formula; symmetry; theory; result
CsPtAtO₆; P312; r²SCAN; "mean Bader effective charge QB of Cs 0.93 e; mean Bader effective charge QB of Pt 1.75 e; mean Bader effective charge QB of At 3.05 e; mean Bader effective charge QB of O -0.96 e"
CaMgSnF₆; P312; r²SCAN; "mean Bader effective charge QB of Ca 1.67 e; mean Bader effective charge QB of Mg 1.79 e; mean Bader effective charge QB of Sn 1.69 e; mean Bader effective charge QB of F -0.86 e"
Zr₂Co₂Pd; P4/mbm; r²SCAN; "mean Bader effective charge QB of Zr 1.52 e; mean Bader effective charge QB of Co -1.01 e; mean Bader effective charge QB of Pd -1.04 e"
ordered La₃AsTe₀.₅Se₁.₅; C2/m; r2SCAN+rVV10; "mean Bader effective charge QB of La 1.58 e; mean Bader effective charge QB of As -1.82 e; mean Bader effective charge QB of Te -1.39 e; mean Bader effective charge QB of Se -1.48 e"
TiCr₄Al; F4̄3m; r²SCAN; "mean Bader effective charge QB of Ti 1.26 e; mean Bader effective charge QB of Cr -0.55 e; mean Bader effective charge QB of Al 0.93 e"
SrAlGe; P6₃/mmc; r²SCAN; "mean Bader effective charge QB of Sr 1.33 e; mean Bader effective charge QB of Al 0.99 e; mean Bader effective charge QB of Ge -2.32 e"
TiNbPd₂; P4/mmm; r²SCAN; "mean Bader effective charge QB of Ti 1.24 e; mean Bader effective charge QB of Nb 0.79 e; mean Bader effective charge QB of Pd -1.02 e"
Na₂Mg₃Cl₈; R3̄m; r²SCAN; "mean Bader effective charge QB of Na 0.89 e; mean Bader effective charge QB of Mg 1.74 e; mean Bader effective charge QB of Cl -0.88 e"
Cs₂TiW₃O₁₂; R3̄m; r²SCAN; "mean Bader effective charge QB of Cs 0.92 e; mean Bader effective charge QB of Ti 2.40 e; mean Bader effective charge QB of W 3.18 e; mean Bader effective charge QB of O -1.15 e"
KLi2LaI6; R3; r2SCAN+rVV10; "mean Bader effective charge QB of K 0.83 e; mean Bader effective charge QB of Li 0.91 e; mean Bader effective charge QB of La 1.90 e; mean Bader effective charge QB of I -0.76 e"
SrScGa2; P4/mmm; r²SCAN; "mean Bader effective charge QB of Sr 1.25 e; mean Bader effective charge QB of Sc 1.42 e; mean Bader effective charge QB of Ga -1.34 e"
Ca₄MgAu₅; P4/mmm; r²SCAN; "mean Bader effective charge QB of Ca 1.39 e; mean Bader effective charge QB of Mg 1.58 e; mean Bader effective charge QB of Au -1.43 e"